At the DFT (PBE) level, NbRu3Sn2 (P-3m1) shows a magnetic moment of 0.51 μB/formula unit.
At the r2SCAN+U level, copper cobaltite (R3m) shows a total magnetic moment per formula unit of 0.00 μB.
At the DFT (PBEsol) level, YThS2 (R-3m) shows a net moment per formula unit of 0.00 μB.
According to r2SCAN meta-GGA, Mg2Al3CrS8 (R-3m) has a magnetic moment of 0.00 μB/formula unit.
At the r2SCAN meta-GGA level, Ca2IrSi2 (C2/m) shows a magnetic moment of 0.00 μB per formula unit.
At the r2SCAN meta-GGA level, Fe3Pd12Pt (P4/mmm) shows a magnetic moment per formula unit of 14.48 μB.
According to r2SCAN meta-GGA, LuPt2Ga2 (I4/mmm) has a total spin moment of 0.00 μB/formula unit.
At the DFT (PBEsol) level, CaPdCuGe2 (I-4m2) shows a magnetic moment of 0.00 μB per formula unit.
At the DFT (PBEsol) level, U2SbN2 (P-3m1) (remark: another spin order may be lower) shows a total spin moment of 2.85 μB/formula unit.
At the r2SCAN+rVV10 level, ThIF3 (P21/m) shows a total magnetic moment of 0.00 μB/formula unit.
At the r2SCAN meta-GGA level, Y4MgPd (F-43m) shows a total magnetic moment of 0.61 μB per formula unit.
At the r2SCAN meta-GGA level, GdRu4Sn3 (Im-3m) (remark: the magnetic order is undecided) shows a total spin moment of 7.05 μB per formula unit.